DFT results

r2SCAN+rVV10 predicts that PuZnBa$_2$S$_5$ (Cmc2$_1$, #36) has an effective DOS N$_v$ (T = 300 K) of 1.1e+20 cm⁻³, a splitting between the top valence band and the next same-spin band of 0.00 eV and an E$_{VBM}$ − E$_{VBM}$(opposite spin) of 0.20 eV.

r2SCAN+U predicts that FeMg$_2$Na$_3$O$_6$ (C2/m, #12) has an effective DOS N$_v$ (T = 300 K) of 2e+20 cm⁻³, a splitting between the top valence band and the next same-spin band of 0.00 eV and an E$_{VBM}$ − E$_{VBM}$(opposite spin) of 0.08 eV.